Au$_{4}$Y (I4/m) / r²SCAN / ρ$_{calc}$ 15.21 g cm⁻³ / energy relative to competing phases -13 meV/atom / E$_{coh}$ per atom 4.18 eV/atom / D(E$_{F}$) 0.30 per eV per atom